DFT results

formula & symmetry & method & result \\
\hline
La6Sb3As2P & C2/m, No. 12 & r²SCAN+rVV10 & C46 -9.8 GPa \\
PdSbTe4 & P2/m, No. 10 & r²SCAN+rVV10 & C11 49.7 GPa; C12 36.4 GPa; C13 51.3 GPa; C22 98.3 GPa; C23 35.3 GPa; C33 90.8 GPa \\
PrNiIn & P-62m, No. 189 & r2SCAN & C11 111 GPa; C12 58.1 GPa; C13 75.8 GPa; C33 94.4 GPa; C44 43.7 GPa \\
CaY2Si2S8 & Cc & r2SCAN & C46 3.1 GPa \\
La2NiIrB2N2 & P-4m2, No. 115 & r2SCAN & C11 270 GPa; C12 135 GPa; C13 128 GPa; C33 290 GPa; C44 78.5 GPa; C66 130 GPa \\
KSrAsO4·8H2O & I41md, No. 109 & r2SCAN & C11 75.0 GPa; C12 32.0 GPa; C13 28.2 GPa; C33 51.4 GPa; C44 11.3 GPa; C66 17.4 GPa \\
TiPd & P4/mmm, No. 123 & r2SCAN & C11 283 GPa; C12 69.9 GPa; C13 134 GPa; C33 257 GPa; C44 81.6 GPa; C66 28.0 GPa \\
Zr6CuZn & Pm-3, No. 200 & r2SCAN & C11 188 GPa; C12 59.5 GPa; C44 35.1 GPa \\
Ca2CuAu2 & Immm, No. 71 & r2SCAN & C44 23.0 GPa; C55 17.6 GPa; C66 44.5 GPa \\
Y2Ni & C2/m & r2SCAN & C44 29.4 GPa; C55 26.9 GPa; C66 29.0 GPa; C15 -2.0 GPa; C25 0.0 GPa; C35 7.4 GPa \\
Sr3LaBi4Cu2O12 & P1 & r²SCAN+rVV10 & C44 17.4 GPa; C55 28.5 GPa; C66 51.4 GPa; C14 -1.4 GPa; C15 1.0 GPa; C16 2.9 GPa \\
bismuth orthoniobate & C2/c, No. 15 & r2SCAN & C44 121 GPa; C55 46.3 GPa; C66 52.7 GPa; C15 -13.3 GPa; C25 3.0 GPa; C35 -28.8 GPa \\
Ni5Rh2Zn & Fmmm, No. 69 & r2SCAN & C11 353 GPa; C12 170 GPa; C13 103 GPa; C22 284 GPa; C23 165 GPa; C33 380 GPa \\
Ti2RhPt & P4/mmm & r2SCAN & C11 277 GPa; C12 182 GPa; C13 154 GPa; C33 337 GPa; C44 88.8 GPa; C66 129 GPa \\
CaNiC2 & Amm2, No. 38 & r2SCAN & C44 133 GPa; C55 56.4 GPa; C66 54.9 GPa \\
Hf7SiO16 & P1, No. 1 & r2SCAN & C11 275 GPa; C12 154 GPa; C13 117 GPa; C22 230 GPa; C23 96.5 GPa; C33 356 GPa \\
monocalcium silicate & P21/m, No. 11 & r2SCAN & C44 29.5 GPa; C55 37.9 GPa; C66 41.7 GPa; C15 1.8 GPa; C25 -4.3 GPa; C35 6.8 GPa \\
TbRh4B4 & P42/nmc & r2SCAN & C11 441 GPa; C12 143 GPa; C13 152 GPa; C33 422 GPa; C44 75.3 GPa; C66 100 GPa \\
Cs2LiNp3O12 & R-3m & r2SCAN & C11 121 GPa; C12 44.9 GPa; C13 19.2 GPa; C33 58.7 GPa; C44 16.4 GPa; C14 -2.6 GPa \\
Y6Ge3TeSe2 & C2/m, No. 12 & r²SCAN+rVV10 & C46 -8.6 GPa \\
Ba6Ga5O & R-3c & r2SCAN & C11 55.1 GPa; C12 22.0 GPa; C13 19.3 GPa; C33 60.2 GPa; C44 20.1 GPa; C14 2.6 GPa \\
BaAg2GeSeS3 & P1, No. 1 & r²SCAN+rVV10 & C24 -5.5 GPa; C25 5.5 GPa; C26 -8.3 GPa; C34 -7.1 GPa; C35 9.0 GPa; C36 -3.5 GPa \\
Ca2RuSi2 & C2/m, No. 12 & r2SCAN & C11 77.0 GPa; C12 45.1 GPa; C13 34.6 GPa; C22 151 GPa; C23 38.4 GPa; C33 165 GPa \\
Sc5RhPt4 & P4/mmm, No. 123 & r2SCAN & C11 187 GPa; C12 140 GPa; C13 125 GPa; C33 205 GPa; C44 54.9 GPa; C66 55.9 GPa \\